Q: What does GGA-PBEsol give for WRh in Pmma?
A: The cell volume is 57.74 Å³ and the number of formula units Z is 2.

Q: What does r²SCAN give for LiCuO2 in #141?
A: The unit-cell volume is 293.1 Å³ and the number of atoms in the cell is 32.

Q: What does PET-MAD-S 1.6 (machine-learned potential) give for HfWO5 in I4mm?
A: The cell volume V (Z = 2) is 267.1 Å³.

Task: estimate the GGA-PBEsol result for ordered Ga0.5Al0.5P in #115.
Answer: unit cell volume 81.19 Å³ and number of atoms in the cell 4